{"compound": "cubic K2SnCl6(100)/cubic SrTe(100) stack", "method": "r²SCAN+rVV10 with HSE06 band edges", "valence band offset E_v(K2SnCl6) − E_v(SrTe) [eV]": -4.29, "conduction band offset E_c(K2SnCl6) − E_c(SrTe) [eV]": -2.79}
{"compound": "rhombohedral Bi2Te2Se(0001)/hexagonal CdS(11-20) stack, coincidence cell 3", "method": "r²SCAN+rVV10 with HSE06 band edges", "valence band offset E_v(Bi2Te2Se) − E_v(CdS) [eV]": 1.06, "conduction band offset E_c(Bi2Te2Se) − E_c(CdS) [eV]": -0.837}
{"compound": "trigonal ZrSe2(0001)/orthorhombic OsP2(010) stack", "method": "r²SCAN+rVV10 with HSE06 band edges", "valence band offset E_v(ZrSe2) − E_v(OsP2) [eV]": 0.608, "conduction band offset E_c(ZrSe2) − E_c(OsP2) [eV]": 0.0763}
{"compound": "tetragonal HfO2(100)/tetragonal MgH2(110) stack", "method": "r²SCAN+rVV10 with HSE06 band edges", "valence band offset E_v(HfO2) − E_v(MgH2) [eV]": -0.873, "conduction band offset E_c(HfO2) − E_c(MgH2) [eV]": 0.552}
{"compound": "P42/mnm SnO2(100) on Cmc21 Zn2PN3(100)", "method": "r²SCAN+rVV10 with HSE06 band edges", "valence band offset E_v(SnO2) − E_v(Zn2PN3) [eV]": -2.32, "conduction band offset E_c(SnO2) − E_c(Zn2PN3) [eV]": -3.68}
{"compound": "orthorhombic SnS(100)/rhombohedral KDyS2(10-14) stack", "method": "r²SCAN+rVV10 with HSE06 band edges", "remark": "4f levels left out", "valence band offset E_v(SnS) − E_v(KDyS2) [eV]": 1.29, "conduction band offset E_c(SnS) − E_c(KDyS2) [eV]": -0.644}
{"compound": "tetragonal AlInP2(100) [zincblende (110)]/tetragonal ZnSiAs2(110) stack", "method": "r²SCAN+rVV10", "remark": "not checked against measurements", "valence band offset E_v(AlInP2) − E_v(ZnSiAs2) [eV]": -0.49, "conduction band offset E_c(AlInP2) − E_c(ZnSiAs2) [eV]": -0.01}
{"compound": "cubic La2Zr2O7(110)/cubic GaP(110) stack", "method": "r²SCAN+rVV10 with HSE06 band edges", "valence band offset E_v(La2Zr2O7) − E_v(GaP) [eV]": -2.64, "conduction band offset E_c(La2Zr2O7) − E_c(GaP) [eV]": 0.69}
{"compound": "C2/m Lu2Si2O7(110) on R-3m Sr3P2O8(0001)", "method": "r²SCAN+rVV10 with HSE06 band edges", "valence band offset E_v(Lu2Si2O7) − E_v(Sr3P2O8) [eV]": 0.891, "conduction band offset E_c(Lu2Si2O7) − E_c(Sr3P2O8) [eV]": 0.0815}
{"compound": "rhombohedral RbNdS2(10-11)/cubic Si(110) stack", "method": "r²SCAN+rVV10 with HSE06 band edges", "remark": "4f levels left out", "valence band offset E_v(RbNdS2) − E_v(Si) [eV]": -1.88, "conduction band offset E_c(RbNdS2) − E_c(Si) [eV]": 0.0755}
{"compound": "cubic HfO2(110)/cubic BeS(110) stack", "method": "r²SCAN+rVV10 with HSE06 band edges", "valence band offset E_v(HfO2) − E_v(BeS) [eV]": -3.37, "conduction band offset E_c(HfO2) − E_c(BeS) [eV]": -2.02}
{"compound": "trigonal CdAs2O6(10-10)/cubic Tl2PtCl6(100) stack", "method": "r²SCAN+rVV10 with HSE06 band edges", "valence band offset E_v(CdAs2O6) − E_v(Tl2PtCl6) [eV]": -3.70, "conduction band offset E_c(CdAs2O6) − E_c(Tl2PtCl6) [eV]": -2.04}
{"compound": "tetragonal InGaP2(001) [zincblende (100)]/orthorhombic Sr2Si(001) stack", "method": "r²SCAN+rVV10 with HSE06 band edges", "valence band offset E_v(InGaP2) − E_v(Sr2Si) [eV]": -0.42, "conduction band offset E_c(InGaP2) − E_c(Sr2Si) [eV]": 0.57}
{"compound": "trigonal CaMg2As2(0001)/HfO2(010) (Pbca) stack", "method": "r²SCAN+rVV10 with HSE06 band edges", "valence band offset E_v(CaMg2As2) − E_v(HfO2) [eV]": 4.14, "conduction band offset E_c(CaMg2As2) − E_c(HfO2) [eV]": -0.03}
{"compound": "trigonal BaMg2As2(10-11)/cubic PbSe(100) stack", "method": "r²SCAN+rVV10 with HSE06 band edges", "valence band offset E_v(BaMg2As2) − E_v(PbSe) [eV]": -0.22}
{"compound": "orthorhombic V2MoO8(010)/tetragonal In2S3(001) stack", "method": "r²SCAN+rVV10 with HSE06 band edges", "valence band offset E_v(V2MoO8) − E_v(In2S3) [eV]": -2.13, "conduction band offset E_c(V2MoO8) − E_c(In2S3) [eV]": -2.11}
{"compound": "rhombohedral LaAlO3(10-14)/cubic ZnS(110) stack", "method": "r²SCAN+rVV10 with HSE06 band edges", "valence band offset E_v(LaAlO3) − E_v(ZnS) [eV]": -2.08, "conduction band offset E_c(LaAlO3) − E_c(ZnS) [eV]": -0.237}
{"compound": "I-42d CdSnP2(101) on P3121 Te(10-10)", "method": "r²SCAN+rVV10 with HSE06 band edges", "valence band offset E_v(CdSnP2) − E_v(Te) [eV]": -0.83, "conduction band offset E_c(CdSnP2) − E_c(Te) [eV]": -0.04}
{"compound": "orthorhombic SrTa2O6(001)/tetragonal ZnGeAs2(110) stack", "method": "r²SCAN+rVV10 with HSE06 band edges", "valence band offset E_v(SrTa2O6) − E_v(ZnGeAs2) [eV]": -3.78, "conduction band offset E_c(SrTa2O6) − E_c(ZnGeAs2) [eV]": 0.00491}
{"compound": "cubic Ar(110)/hexagonal ZnO(11-20) stack", "method": "r²SCAN+rVV10 with HSE06 band edges", "valence band offset E_v(Ar) − E_v(ZnO) [eV]": -4.44, "conduction band offset E_c(Ar) − E_c(ZnO) [eV]": 3.45}
{"compound": "cubic CdF2(111)/monoclinic XeF4(100) stack", "method": "r²SCAN+rVV10 with HSE06 band edges", "valence band offset E_v(CdF2) − E_v(XeF4) [eV]": 0.659, "conduction band offset E_c(CdF2) − E_c(XeF4) [eV]": 1.24}
{"compound": "cubic ZnTe(110)/tetragonal CuAlTe2(110) stack", "method": "r²SCAN+rVV10 with HSE06 band edges", "valence band offset E_v(ZnTe) − E_v(CuAlTe2) [eV]": -0.17, "conduction band offset E_c(ZnTe) − E_c(CuAlTe2) [eV]": -0.24}
{"compound": "P-4m2 AlInAs2(001) [zincblende (100)] on F-43m InP(100), fit 2", "method": "r²SCAN+rVV10 with HSE06 band edges", "remark": "not checked against measurements", "valence band offset E_v(AlInAs2) − E_v(InP) [eV]": 0.23, "conduction band offset E_c(AlInAs2) − E_c(InP) [eV]": 0.24}
{"compound": "monoclinic Te2O5(100)/tetragonal TeO2(100) stack", "method": "r²SCAN+rVV10 with HSE06 band edges", "valence band offset E_v(Te2O5) − E_v(TeO2) [eV]": -1.02, "conduction band offset E_c(Te2O5) − E_c(TeO2) [eV]": -1.81}
{"compound": "orthorhombic PtO2(010)/cubic CdSe(110) stack", "method": "r²SCAN+rVV10 with HSE06 band edges", "valence band offset E_v(PtO2) − E_v(CdSe) [eV]": 0.35, "conduction band offset E_c(PtO2) − E_c(CdSe) [eV]": 1.08}
{"compound": "trigonal SnS2(0001)/orthorhombic AlInN2(010) [wurtzite (10-10)] stack", "method": "r²SCAN+rVV10 with HSE06 band edges", "valence band offset E_v(SnS2) − E_v(AlInN2) [eV]": -0.98, "conduction band offset E_c(SnS2) − E_c(AlInN2) [eV]": -1.21}
{"compound": "F-43m CdTe(110) on Fm-3m BaTe(100)", "method": "r²SCAN+rVV10 with HSE06 band edges", "valence band offset E_v(CdTe) − E_v(BaTe) [eV]": 0.201, "conduction band offset E_c(CdTe) − E_c(BaTe) [eV]": -0.551}
{"compound": "cubic YNiSb(110)/cubic Li2S(110) stack", "method": "r²SCAN+rVV10 with HSE06 band edges", "valence band offset E_v(YNiSb) − E_v(Li2S) [eV]": 2.93, "conduction band offset E_c(YNiSb) − E_c(Li2S) [eV]": -0.990}
{"compound": "orthorhombic RbO(011)/cubic SiC2N4(111) stack", "method": "r²SCAN+rVV10 with HSE06 band edges", "valence band offset E_v(RbO) − E_v(SiC2N4) [eV]": 1.75, "conduction band offset E_c(RbO) − E_c(SiC2N4) [eV]": -0.319}
{"compound": "triclinic Mg2V2O7(001)/tetragonal HfO2(001) stack", "method": "r²SCAN+rVV10 with HSE06 band edges", "valence band offset E_v(Mg2V2O7) − E_v(HfO2) [eV]": -0.429, "conduction band offset E_c(Mg2V2O7) − E_c(HfO2) [eV]": -2.51}
{"compound": "cubic KBr(100)/tetragonal Ba2ZrO4(001) stack", "method": "r²SCAN+rVV10 with HSE06 band edges", "valence band offset E_v(KBr) − E_v(Ba2ZrO4) [eV]": -1.38, "conduction band offset E_c(KBr) − E_c(Ba2ZrO4) [eV]": -0.475}
{"compound": "cubic La2Hf2O7(110)/rhombohedral GeTe(11-20) stack", "method": "r²SCAN+rVV10 with HSE06 band edges", "valence band offset E_v(La2Hf2O7) − E_v(GeTe) [eV]": -3.13, "conduction band offset E_c(La2Hf2O7) − E_c(GeTe) [eV]": 2.07}